Simulation summary

With r2SCAN+rVV10, we obtain for Th4FeI4 in No. 12 a conventional cell volume of 1280 Å³, a number of atoms in the cell of 36 and a volume per atom of 35.56 Å³. Calculations on KYO2 in R-3m with r2SCAN+U yield a conventional cell volume (hexagonal axes) of 192.2 Å³ and a number of formula units Z of 3. With DFT (r2SCAN), we obtain for Ru2MnTe in No. 225 a conventional cell volume (Z = 4) of 243.0 Å³. Calculations on GaPt5Sc in No. 123 with DFT (r2SCAN) yield a conventional cell volume (7 atoms) of 113.0 Å³. Calculations on Gd2O2Se in P-3m1 with DFT (r2SCAN) yield a conventional cell volume (5 atoms) of 90.20 Å³. Calculations on Ti9Ge in No. 38 with DFT (r2SCAN) yield a conventional cell volume of 335.6 Å³, a number of formula units Z of 2 and a volume per atom of 16.78 Å³. With vdW-DF3-opt2, we obtain for Ge2TeSe2 in No. 129 a conventional cell volume of 254.1 Å³ and a number of atoms in the cell of 10. With r2SCAN+rVV10, we obtain for Sn2TiCuS5 in No. 36 a conventional cell volume (36 atoms) of 727.6 Å³. Calculations on MoKPO5Cl in No. 129 with DFT (r2SCAN) yield a conventional cell volume (Z = 2) of 306.1 Å³ and a volume per atom of 17.01 Å³. Calculations on Ta2Mg2Ca2O9 in No. 165 with hybrid DFT (HSE06) yield a conventional cell volume (30 atoms) of 362.4 Å³. With HISS, we obtain for ScCdCuS3 in No. 8 a conventional cell volume of 269.7 Å³ and a number of atoms in the cell of 12. With r2SCAN+SOC, we obtain for Cu4InMg in No. 216 a conventional cell volume (Z = 4) of 340.5 Å³ and a volume per atom of 14.19 Å³. With r2SCAN+rVV10, we obtain for ZrHoSb in No. 139 a conventional cell volume of 297.5 Å³ and a number of atoms in the cell of 12. With DFT (r2SCAN), we obtain for RbCr4TiSe8 in C2/m a conventional cell volume (28 atoms) of 621.9 Å³ and a volume per atom of 22.21 Å³. With DFT (r2SCAN), we obtain for Pb3Hg2Zn3S8 in P3m1 a conventional cell volume of 419.2 Å³, a number of atoms in the cell of 16 and a volume per atom of 26.20 Å³. Calculations on RbIBr2 in No. 166 with PET-OMAD-S+D3(BJ) (machine-learned potential) yield a conventional cell volume (hexagonal axes) of 400.9 Å³ and a number of formula units Z of 3. Calculations on PdZn2Al in P63/mmc with OFR2 yield a conventional cell volume of 120.8 Å³ and a number of formula units Z of 2. Calculations on TiZrBa2O6 in No. 38 with rigid-ion Morse (force field) (remark: doubtful) yield a conventional cell volume (20 atoms) of 277.0 Å³. With GAM, we obtain for MgH2 in Fm-3m a conventional cell volume of 110.0 Å³, a number of atoms in the cell of 12 and a volume per atom of 9.171 Å³. Calculations on CO2 in No. 62 with HSE06+D3 yield a conventional cell volume of 183.7 Å³ and a number of formula units Z of 4. Calculations on GaInNSb in No. 160 with MACE-MPA-0 (machine-learned potential) yield a conventional cell volume (hexagonal axes, Z = 3) of 266.7 Å³. With DFT (r2SCAN), we obtain for GdMg3Ni8 in R3m a conventional cell volume (hexagonal axes) of 483.8 Å³ and a number of formula units Z of 3. Calculations on GaCoGe in No. 129 with DFT (r2SCAN) yield a conventional cell volume of 85.14 Å³ and a number of atoms in the cell of 6. Calculations on Fe3Ir in P4/mmm with DFT (r2SCAN) yield a conventional cell volume (4 atoms) of 50.96 Å³. With r2SCANh, we obtain for eskolaite (Cr2O3) a conventional cell volume (hexagonal axes) of 288.0 Å³ and a number of formula units Z of 6. Calculations on Bi in No. 229 with DFT-PBEsol yield a conventional cell volume (2 atoms) of 60.06 Å³. Calculations on Ti3Ge5As in No. 5 with HISS yield a conventional cell volume of 275.8 Å³ and a number of formula units Z of 2. Calculations on Be4RhCaGe2 in No. 123 with DFT (r2SCAN) yield a conventional cell volume of 115.9 Å³, a number of atoms in the cell of 8 and a volume per atom of 14.49 Å³. With hybrid DFT (HSE06), we obtain for BaIrRhP2 in I-4m2 a conventional cell volume of 195.8 Å³ and a number of atoms in the cell of 10. Calculations on PbGe2Te3 in No. 71 with vdW-DF-cx yield a conventional cell volume (Z = 2) of 352.6 Å³. With DFT (LDA), we obtain for ZrY3 in No. 221 a conventional cell volume (4 atoms) of 107.2 Å³ and a volume per atom of 26.81 Å³. Calculations on V4Al2CN in P-3m1 with DFT (r2SCAN) yield a conventional cell volume (Z = 1) of 93.28 Å³.